Computed values

When LaZr3 in P4/mmm is calculated with DFT (r2SCAN), the average Bader charge of La is 0.19 e and the average Bader charge of Zr is -0.06 e. We ran DFT (r2SCAN) on B3 Fe8 Sn2 in Pmmn, No. 59 and found that its average Bader charge of Fe is 0.28 e, its average Bader charge of Sn is -0.14 e and its average Bader charge of B is -0.65 e. We ran r2SCAN+rVV10 on Cl2 I1 U1 in Cmcm, No. 63 and found that its average Bader charge of U is 2.05 e, its average Bader charge of I is -0.59 e and its average Bader charge of Cl is -0.73 e. When Ge2 Hf6 Mn1 in P-62m, No. 189 is calculated with DFT (r2SCAN), the average Bader charge of Hf is 0.99 e, the average Bader charge of Mn is -2.02 e and the average Bader charge of Ge is -1.95 e. We ran DFT (r2SCAN) on NbIr8 in I4/mmm and found that its average Bader charge of Nb is 1.65 e and its average Bader charge of Ir is -0.21 e. When Au2 Mn1 Pd4 in P1, No. 1 is calculated with DFT (r2SCAN), the average Bader charge of Mn is 1.03 e, the average Bader charge of Pd is -0.13 e and the average Bader charge of Au is -0.26 e. We ran r2SCAN+rVV10 on C13H13OP in Pc and found that its average Bader charge of C is -0.14 e, its average Bader charge of H is 0.02 e, its average Bader charge of P is 3.15 e and its average Bader charge of O is -1.52 e. When Ga1 Sc8 Sn2 in C2/m, No. 12 is calculated with DFT (r2SCAN), the average Bader charge of Sc is 0.99 e, the average Bader charge of Ga is -2.83 e and the average Bader charge of Sn is -2.57 e. We ran DFT (r2SCAN) on Al1 Au4 Mg2 Sr1 in R-3m, No. 166 and found that its average Bader charge of Sr is 1.43 e, its average Bader charge of Mg is 1.59 e, its average Bader charge of Au is -1.59 e and its average Bader charge of Al is 1.76 e. We ran DFT (r2SCAN) on Bi1 Na2 S3 in P-1, No. 2 and found that its average Bader charge of Na is 0.86 e, its average Bader charge of Bi is 1.23 e and its average Bader charge of S is -0.99 e. We ran r2SCAN+rVV10 on Cu1 Sb1 Te1 in C2/m, No. 12 and found that its average Bader charge of Cu is 0.15 e, its average Bader charge of Sb is 0.19 e and its average Bader charge of Te is -0.34 e. When C14H18MgO in C2/c, No. 15 is calculated with r2SCAN+rVV10, the average Bader charge of Mg is 1.74 e, the average Bader charge of H is 0.04 e, the average Bader charge of C is -0.09 e and the average Bader charge of O is -1.18 e. When V2MoSe6 in C2/m is calculated with r2SCAN+rVV10, the average Bader charge of V is 1.38 e, the average Bader charge of Mo is 1.03 e and the average Bader charge of Se is -0.63 e. We ran DFT (r2SCAN) on Mo1 Ti2 V2 in C2/m, No. 12 and found that its average Bader charge of Ti is 0.82 e, its average Bader charge of V is -0.14 e and its average Bader charge of Mo is -1.37 e. We ran DFT (r2SCAN) on V in Fddd, No. 70 and found that its average Bader charge of V is 0.00 e. When BaAu6Ge3 in R3 is calculated with DFT (r2SCAN), the average Bader charge of Ba is 1.39 e, the average Bader charge of Au is -0.46 e and the average Bader charge of Ge is 0.46 e. When Ge1 Li2 O4 Sr1 in P3121, No. 152 is calculated with DFT (r2SCAN), the average Bader charge of Li is 0.89 e, the average Bader charge of Sr is 1.62 e, the average Bader charge of Ge is 2.38 e and the average Bader charge of O is -1.45 e. We ran r2SCAN+U on O7 P2 V1 Zn1 in P-1, No. 2 and found that its average Bader charge of Zn is 1.45 e, its average Bader charge of V is 1.60 e, its average Bader charge of P is 3.89 e and its average Bader charge of O is -1.55 e. We ran DFT (r2SCAN) on B1 Hf6 Si2 in P-62m, No. 189 and found that its average Bader charge of Hf is 1.00 e, its average Bader charge of Si is -1.96 e and its average Bader charge of B is -2.07 e. When C16H28N2O16S2 in P-1 is calculated with r2SCAN+rVV10, the average Bader charge of C is 0.30 e, the average Bader charge of H is 0.42 e, the average Bader charge of O is -1.30 e, the average Bader charge of N is -1.16 e and the average Bader charge of S is 3.37 e. When GdCCl in C2/m is calculated with r2SCAN+rVV10, the average Bader charge of Gd is 1.84 e, the average Bader charge of C is -1.09 e and the average Bader charge of Cl is -0.75 e. When Zr3WN6 in Cmc21 is calculated with DFT (r2SCAN), the average Bader charge of Zr is 2.41 e, the average Bader charge of W is 2.40 e and the average Bader charge of N is -1.61 e. When ZnSb in Imm2 is calculated with r2SCAN+rVV10, the average Bader charge of Zn is 0.32 e and the average Bader charge of Sb is -0.32 e. We ran r2SCAN+rVV10 on CsCuUS4 in P21/m and found that its average Bader charge of Cs is 0.81 e, its average Bader charge of Cu is 0.52 e, its average Bader charge of U is 2.14 e and its average Bader charge of S is -0.87 e.